Calculated properties

Crystal; Space group; Case; Functional; Remark; Result
Ag3SbCl2F6; C2/m; -; r2SCAN shifted to the HSE06 gap; -; "refractive index at long wavelengths 1.70; electronic permittivity 2.88; refractive index at 589 nm 1.73; birefringence at long wavelengths 0.088; birefringence at 589 nm 0.097; Abbe number 30"
NiIrGaAl; P4mm; 193Ir Mössbauer spectrum; r²SCAN; -; isomer shift against Ir metal (Ir) -0.58 mm/s
SnInNi3S2; R-3m; -0.75% (0001) biaxial strain; r²SCAN; -; "density of states within about 0.2 eV of the Fermi level 0.438 states/eV per atom; energy relative to the unstrained cell 0.852 meV/atom; mean in-plane stress, positive in tension -1.196 GPa"
C9H6O7Sr; P-1; holes; HSE06+SOC; -; "highest power factor over relaxation time (300 K) 9.1 ×10¹⁰ W/(m K² s); highest power factor over relaxation time (600 K) 11 ×10¹⁰ W/(m K² s); highest power factor over relaxation time (900 K) 10 ×10¹⁰ W/(m K² s)"
Rb8SeSTe2; P2/m; -; MACE-MPA-0+D3(BJ) (machine-learned potential); -; formation energy -1.04 eV per atom
C4H8Cl2NpO3; C2/c; -; r2SCAN+rVV10; -; net magnetic moment 0.00 μB per atom
GaAs (100) [F-43m]/ZnSiAs2 (100) [I-42d] stack, fit 3; -; -; r2SCAN+rVV10 with dielectric-dependent hybrid r2SCAN band edges; not checked against measurements; "valence offset (film less substrate) 0.08 eV; conduction offset (film less substrate) -0.34 eV"
BaGa2Sb2O7; R32; holes; HSE06+SOC; -; "highest power factor over relaxation time (300 K) 5.5 ×10¹⁰ W/(m K² s); highest power factor over relaxation time (600 K) 15 ×10¹⁰ W/(m K² s); highest power factor over relaxation time (900 K) 21 ×10¹⁰ W/(m K² s)"
TmFeO3; Pnma; -; r2SCAN+U; -; "rms displacement along one axis at 298 K (Tm) 0.068 Å; rms displacement along one axis at 298 K (Fe) 0.062 Å; rms displacement along one axis at 298 K (O) 0.075 Å"
C12H13BrO2; C2; -; r2SCAN+rVV10; -; "electrons per atom (filled shells, C 2p) 2.8; band centre from the valence band top (filled shells, C 2p) -4.50 eV; electrons per atom (filled shells, H 1s) 0.7; band centre from the valence band top (filled shells, H 1s) -4.90 eV; electrons per atom (filled shells, O 2p) 4.5; band centre from the valence band top (filled shells, O 2p) -3.50 eV"
MoCr5Sc4O24; P2_12_12; -; HSE; -; "calculated least direct gap 3.91 eV; calculated band gap with spin-orbit coupling 3.83 eV"
orthorhombic ruthenium sesquisilicide; -; -; HSE06+SOC; -; "undoped Seebeck coefficient (a, 600 K) 776 μV/K; undoped Seebeck coefficient (a, 900 K) 526 μV/K; undoped Seebeck coefficient (b, 600 K) 862 μV/K; undoped Seebeck coefficient (b, 900 K) 608 μV/K; undoped Seebeck coefficient (c, 600 K) -40 μV/K; undoped Seebeck coefficient (c, 900 K) -52 μV/K"
Ca2Mg12Al7; P-3; -; r²SCAN; -; "permittivity at 633 nm (ε1) -24; permittivity at 633 nm (ε2) 32"
Sn4Rh; P3_121; neutral tin vacancy defect, 3b position, fractional coordinates 0.08, 0, 5/6, under tin-rich conditions; r²SCAN; -; formation energy 0.19 eV
BaCa3O4; Pm-3m; -; r²SCAN; -; volume 16.1 Å³ per atom
SrNiMn2; R3m; -; HSE; not the ground state; formation energy 0.08 eV per atom
vertical PtSSe/phosphorene heterostructure of monolayers; -; -; r2SCAN+rVV10; -; "binding energy 17.8 meV/Å²; spacing 3.43 Å; interface dipole 0.0172 eV"
sodium cobalt phosphate; P2_1/c; -; r2SCAN+U; -; "electron mass (at 7° from a) 8.9 m_e; electron mass (at 7° from the normal to the ab plane) 14 m_e; electron mass (along b) 26 m_e"
Ag2Pd4Sr3Ba; C2; -; r²SCAN; -; "density 6.910 g/cm³; mean distance to the nearest neighbour 2.922 Å; lattice constant a 7.493 Å; lattice constant b 9.133 Å; lattice constant c 7.499 Å; β of the conventional cell 102.7 °"
Al4AuPd2Ni; R-3m; -; r²SCAN; -; "absorption of a small sphere in water (400 to 700 nm) 19 μm²/μm³; absorption of a small sphere in water (700 to 1350 nm) 7.6 μm²/μm³"
Cs4HBrCl2; P2/m; -; r2SCAN+rVV10; -; "field gradient Vzz (H) -0.006 ×10²¹ V/m²; field gradient's asymmetry (H) 0.41; quadrupole coupling size (H) 0.0004 MHz; highest NQR line (H) 0.0004 MHz; field gradient Vzz (Br) 0.50 ×10²¹ V/m²; field gradient's asymmetry (Br) 0.21"
HgCuYCaO4; P2/m; substitutional nickel on the copper site; r2SCAN, against HSE06's band edges; -; "defect's donor level, below the conduction-band bottom 1.82 eV; defect's acceptor level, above the valence-band top 1.93 eV; defect's deepest level, from the nearer band edge 1.07 eV; peak energy of the acceptor's emission 1.20 eV; defect's classical barrier to capture 0.59 eV"
Sn2Zn3PtNi; P6_3/mmc; Al in dilute solid solution; r²SCAN; "it replaces Sn; with a chemical potential of -0.09 eV for the replaced atom"; heat of solution from its element -0.53 eV
HgCsBrI2; P2_1/m; (010) surface, 10.1-Å-thick slab; HSE; -; calculated band gap 3.26 eV
copper(II) hexafluorozirconate; P-1; -; r²SCAN; -; "elastic constant (C11) 42.1 GPa; elastic constant (C12) -15.5 GPa; elastic constant (C13) 16.4 GPa; elastic constant (C22) 31.6 GPa; elastic constant (C23) 15.7 GPa; elastic constant (C33) 68.9 GPa"
antimony triazide; R-3; (0001) surface; r2SCAN+rVV10; -; surface energy 0.12 J/m²
C7H7CuINO; P2_12_12_1; -; r2SCAN+rVV10; -; distance to the next valence band 0.00 eV
Li3AuS2; Ibam; (010) surface, ending in Li over S; r²SCAN; -; tensile surface stress averaged over directions -0.1 N/m
Pb4Mg2S5Se; Pmm2; -; vdW-DF; -; calculated band gap 0.98 eV
Al4Mg2Si5O18; P1; -; r²SCAN; -; "electron mass (at 5° from the normal to the ac plane) 0.52 m_e; electron mass (across that direction) 0.51 m_e"
Al2CuRh; P4/mmm; -; r²SCAN; -; volume 13.1 Å³ per atom
SrGeIrO6; P-31c; -; r²SCAN; -; "gap slope with pressure -4.4 meV/GPa; calculated gap slope with log volume 0.45 eV; calculated least direct gap slope with log volume 0.11 eV; log moment slope with log volume 0.05; hydrostatic bulk modulus 103 GPa"